Simulation summary

Formula, Symmetry, System, Functional, Remark, Result
Ga2SiSe, I-42d, at 600 K, r2SCAN, -, lattice thermal conductivity 5.2 W/(m K); isotopically pure lattice thermal conductivity 5.3 W/(m K); lattice thermal conductivity in 100 nm grains 3.3 W/(m K); lattice thermal diffusivity 3.0 mm²/s; isochoric heat capacity 1.75 MJ/(m³ K); heat capacity weighted anharmonic linewidth percent of frequency 2.0
SnP₂O₇, P1̄, -, r2SCAN, -, electron density of states mass 0.67 m_e; effective density of conduction states at 300 K 1.4e+19 per cm³; distance to the next conduction band 0.75 eV; hole mass 8.3 m_e; hole density of states mass 8.0 m_e; effective density of valence states at 300 K 5.7e+20 per cm³
Sr₄PtBO₃N (111) surface, P4/nmm, -, r2SCAN+rVV10, -, surface energy 0.86 J/m2
Sc2(SO3)3, P63/m, -, HSE06, -, computed band gap 5.11 eV
HgGa₄P₄Se, R3m, absolute temperature 600 K, r2SCAN, -, frequency below which heat is carried (50%) 90 cm-1; frequency below which heat is carried (90%) 139 cm-1
potassium tantalum niobium oxide K₂TaNbO₆, Cm, -, DD-r2SCANH, -, computed smallest direct gap 4.451 eV
intermetallic Sr₃AgIn₃, C2/m, -, r2SCAN, "metallic, and in good metals electrons carry most of the heat", bulk over shear modulus 2.16; longitudinal sound speed 3.17 km/s; transverse sound speed 1.69 km/s; mean sound speed 1.89 km/s; Debye temperature 177 K; minimum lattice thermal conductivity 0.36 W/(m K)
intermetallic ZrCo₅, F4̄3m, uniaxial strain ∥ [111]: -1.2%, PBEsol, -, volume 12.0 Å³/atom
D03 LaMg₃(100)/rhombohedral Bi₂Te₂S(0001) interface, -, -, r2SCAN+rVV10, -, shortest distance across 2.75 Å
barium calcium silver phosphide BaCaAg₂P₂, P3̄m1, -, HLE17, -, hole mass (harmonic mean over directions) 0.151 m_e
HOF, P2₁2₁2₁, -, vdW-DF-cx, doubtful: it relaxed to a cell whose proportions differ from the given one's by over 8%, lowest optical phonon at the zone centre (negative if imaginary) 46.89 cm⁻¹
copper zinc nickel fluoride CuZnNiF₆, P4₂nm, -, HSE06, -, computed least direct gap 4.19 eV